Within r²SCAN+rVV10, Na2LaBr4 (space group Imma) is found to have an energy above hull of 102 meV/atom, a cohesive energy of 3.59 eV/atom, a states at Fermi level of 0.29 per eV per atom, an unenhanced Sommerfeld coefficient of 4.83 mJ/(mol K²) and a density of 3.71 g/cm³.

Within DFT-r2SCAN, In2TaTi3 (space group P4/mmm, No. 123) is found to have an energy above hull of 14 meV/atom, a cohesive energy of 4.66 eV/atom, a states at Fermi level of 0.41 per eV per atom, an unenhanced Sommerfeld coefficient of 5.82 mJ/(mol K²), a density of 8.25 g/cm³ and a formation energy with spin-orbit coupling of -0.197 eV/atom.

Within DFT-r2SCAN, Ga2Ca3Si3 (space group Cmcm, No. 63) is found to have an energy above hull of 81 meV/atom, a cohesive energy of 3.71 eV/atom, a states at Fermi level of 0.42 per eV per atom, an unenhanced Sommerfeld coefficient of 7.84 mJ/(mol K²) and a density of 3.23 g/cm³.

AlNb4C3 MAX phase was studied in DFT-r2SCAN, where its vibrational entropy (50 K) equals 4.8 J/(mol K), its vibrational entropy (100 K) equals 30.4 J/(mol K), its vibrational entropy (200 K) equals 94.4 J/(mol K), its vibrational entropy (298 K) equals 149.6 J/(mol K), its vibrational entropy (600 K) equals 269.6 J/(mol K) and its vibrational entropy (1000 K) equals 366.4 J/(mol K).

ordered Ta0.5Nb1.5GaC (space group P3m1, No. 156) was studied in DFT-r2SCAN, where its energy above hull equals 6 meV/atom, its cohesive energy equals 6.62 eV/atom, its states at Fermi level equals 0.41 per eV per atom, its unenhanced Sommerfeld coefficient equals 3.92 mJ/(mol K²), its density equals 8.99 g/cm³ and its formation energy with spin-orbit coupling equals -0.600 eV/atom.

Cu2PuP2 (space group P-3m1, No. 164) was studied in DFT-r2SCAN, where its energy above hull equals 0.0 meV/atom, its cohesive energy equals 4.32 eV/atom, its states at Fermi level equals 0.46 per eV per atom, its unenhanced Sommerfeld coefficient equals 5.35 mJ/(mol K²), its density equals 8.48 g/cm³ and its formation energy with spin-orbit coupling equals -0.762 eV/atom.

Within PBEsol+DMFT, Cu3Au-type Pt3Ti (-2% uniaxial deformation along [110]) is found to have an electronic heat capacity coefficient γ of 3.008 mJ/(mol K²).

TiCo2Ge (space group P63/mmc, No. 194) was studied in DFT-r2SCAN, where its energy above hull equals 159 meV/atom, its cohesive energy equals 4.85 eV/atom, its states at Fermi level equals 0.37 per eV per atom, its unenhanced Sommerfeld coefficient equals 3.52 mJ/(mol K²) and its density equals 7.59 g/cm³.

Ir5Ti (space group Cmmm, No. 65) was studied in DFT-r2SCAN, where its energy above hull equals 40 meV/atom, its cohesive energy equals 7.21 eV/atom, its states at Fermi level equals 0.79 per eV per atom, its unenhanced Sommerfeld coefficient equals 11.16 mJ/(mol K²), its density equals 19.56 g/cm³ and its formation energy with spin-orbit coupling equals -0.493 eV/atom.

Within DFT-r2SCAN, SnSrS2F (space group P4/nmm, No. 129) is found to have an energy above hull of 81 meV/atom, a cohesive energy of 4.33 eV/atom, a states at Fermi level of 0.18 per eV per atom, an unenhanced Sommerfeld coefficient of 2.10 mJ/(mol K²), a density of 4.50 g/cm³ and a formation energy with spin-orbit coupling of -1.957 eV/atom.

Within DFT-r2SCAN, Re5Ce12C15 (space group P-62m, No. 189) is found to have an energy above hull of 0.0 meV/atom, a cohesive energy of 6.64 eV/atom, a states at Fermi level of 0.68 per eV per atom, an unenhanced Sommerfeld coefficient of 50.9 mJ/(mol K²), a density of 8.50 g/cm³ and a formation energy with spin-orbit coupling of -0.396 eV/atom.

glassy Si81N19 (ρ = 2.289 g/cm³) was studied in r²SCAN+rVV10 (remark: a learned potential made the glass), where its vibrational entropy at 300 K equals 2.14 k_B per atom and its zero-point energy equals 71.2 meV/atom.

Within DFT-r2SCAN, ZnAuScY (space group F-43m, No. 216) is found to have an energy above hull of 65 meV/atom, a cohesive energy of 3.88 eV/atom, a states at Fermi level of 0.63 per eV per atom, an unenhanced Sommerfeld coefficient of 5.92 mJ/(mol K²), a density of 7.85 g/cm³ and a formation energy with spin-orbit coupling of -0.636 eV/atom.

A (001) slab of Co2Mo (~8 Å thick ({0001} of the parent hexagonal lattice), outermost Co replaced by Al) was studied in PBEsol+DMFT, where its electronic heat capacity coefficient γ equals 12.048 mJ/(mol K²).

Within DFT-r2SCAN, Ru2TmBa3O9 (space group P63/mmc, No. 194) is found to have an isochoric heat capacity (50 K) of 72 J/(mol K), an isochoric heat capacity (100 K) of 158 J/(mol K), an isochoric heat capacity (200 K) of 258 J/(mol K), an isochoric heat capacity (298 K) of 306 J/(mol K), an isochoric heat capacity (600 K) of 354 J/(mol K) and an isochoric heat capacity (1000 K) of 366 J/(mol K).

Within DFT-r2SCAN, GaCrRu2 (space group P4/mmm, No. 123) is found to have an energy above hull of 16 meV/atom, a cohesive energy of 4.92 eV/atom, a states at Fermi level of 0.44 per eV per atom, an unenhanced Sommerfeld coefficient of 4.16 mJ/(mol K²) and a density of 10.16 g/cm³.

W2V5Ti (space group I4/mmm, No. 139) was studied in DFT-r2SCAN, where its energy above hull equals 38 meV/atom, its cohesive energy equals 5.51 eV/atom, its states at Fermi level equals 1.19 per eV per atom, its unenhanced Sommerfeld coefficient equals 22.40 mJ/(mol K²), its density equals 9.69 g/cm³ and its formation energy with spin-orbit coupling equals -0.007 eV/atom.

Within r²SCAN+rVV10, ordered Sr0.5Ca0.5SnTe2 (space group P2/m, No. 10) is found to have a vibrational entropy (50 K) of 37.2 J/(mol K), a vibrational entropy (100 K) of 88.0 J/(mol K), a vibrational entropy (200 K) of 151.2 J/(mol K), a vibrational entropy (298 K) of 190.0 J/(mol K), a vibrational entropy (600 K) of 259.2 J/(mol K) and a vibrational entropy (1000 K) of 310.0 J/(mol K).

Within PBEsol+DMFT, the (10-10) facet of Nb2TiC (space group P63/mmc, No. 194) (t_film = 5.3 Å) is found to have an electronic heat capacity coefficient γ of 9.716 mJ/(mol K²).

CaY2Te2Se2 (space group P2/m) was studied in r²SCAN+rVV10, where its isochoric heat capacity (50 K) equals 69.3 J/(mol K), its isochoric heat capacity (100 K) equals 129.5 J/(mol K), its isochoric heat capacity (200 K) equals 161.0 J/(mol K), its isochoric heat capacity (298 K) equals 168.0 J/(mol K), its isochoric heat capacity (600 K) equals 172.9 J/(mol K) and its isochoric heat capacity (1000 K) equals 174.3 J/(mol K).

As measured, RbCl (Fm-3m) has a standard entropy of 95.9 J/(mol K) (298 K). Within DFT-PBEsol, RbCl (space group R3m, No. 160) is found to have an entropy at 298.15 K of 95.10 J/(mol K).

Within r²SCAN+rVV10, TiBaTe3 (space group P63/mmc, No. 194) is found to have an energy above hull of 66 meV/atom, a cohesive energy of 4.21 eV/atom, a states at Fermi level of 0.40 per eV per atom, an unenhanced Sommerfeld coefficient of 4.75 mJ/(mol K²), a density of 5.93 g/cm³ and a formation energy with spin-orbit coupling of -1.278 eV/atom.

Within PBEsol+DMFT, W2NbTa3C3 (space group P3m1, No. 156) is found to have an electronic heat capacity coefficient γ of 8.298 mJ/(mol K²).

TaMnCo (space group Imma) was studied in DFT-r2SCAN, where its energy above hull equals 96 meV/atom, its cohesive energy equals 5.44 eV/atom, its states at Fermi level equals 0.68 per eV per atom, its unenhanced Sommerfeld coefficient equals 4.80 mJ/(mol K²), its density equals 12.16 g/cm³ and its formation energy with spin-orbit coupling equals -0.143 eV/atom.

monoclinic NbTbO4 was studied in r²SCAN, quasi-harmonic to first order, at constant pressure, with the electrons' part, if any, where its heat capacity at constant pressure at 300 K by r2SCAN equals 115.8 J/(mol K).

Within DFT-r2SCAN, RhNi3Mg4 (space group R-3m, No. 166) is found to have an energy above hull of 50 meV/atom, a cohesive energy of 3.49 eV/atom, a states at Fermi level of 0.18 per eV per atom, an unenhanced Sommerfeld coefficient of 3.44 mJ/(mol K²) and a density of 5.62 g/cm³.

InLiP2O7 (space group P21, No. 4) was studied in DFT-r2SCAN, where its vibrational entropy (50 K) equals 12 J/(mol K), its vibrational entropy (100 K) equals 44 J/(mol K), its vibrational entropy (200 K) equals 114 J/(mol K), its vibrational entropy (298 K) equals 177 J/(mol K), its vibrational entropy (600 K) equals 323 J/(mol K) and its vibrational entropy (1000 K) equals 451 J/(mol K).

La13Gd3O24 (space group C2) was studied in DFT-r2SCAN, where its isochoric heat capacity (50 K) equals 168 J/(mol K), its isochoric heat capacity (100 K) equals 428 J/(mol K), its isochoric heat capacity (200 K) equals 736 J/(mol K), its isochoric heat capacity (298 K) equals 860 J/(mol K), its isochoric heat capacity (600 K) equals 960 J/(mol K) and its isochoric heat capacity (1000 K) equals 984 J/(mol K).

Within PBEsol+DMFT, VNbZrN3 (space group P6322, No. 182) is found to have an electronic heat capacity coefficient γ of 19.140 mJ/(mol K²).

Within PBEsol+DMFT, the (0 0 1) facet of IrTiSc (space group Pnma, No. 62) (t_film = 7.7 Å) is found to have an electronic heat capacity coefficient γ of 13.602 mJ/(mol K²).

Y5S6 (space group C2/m, No. 12) was studied in DFT-r2SCAN, where its energy above hull equals 0.0 meV/atom, its cohesive energy equals 5.85 eV/atom, its states at Fermi level equals 0.37 per eV per atom, its unenhanced Sommerfeld coefficient equals 9.6 mJ/(mol K²) and its density equals 4.21 g/cm³.

Within DFT-r2SCAN, In5MnHf (space group P4/mmm, No. 123) is found to have an energy above hull of 73 meV/atom, a cohesive energy of 3.16 eV/atom, a states at Fermi level of 0.35 per eV per atom, an unenhanced Sommerfeld coefficient of 5.74 mJ/(mol K²), a density of 8.64 g/cm³ and a formation energy with spin-orbit coupling of -0.079 eV/atom.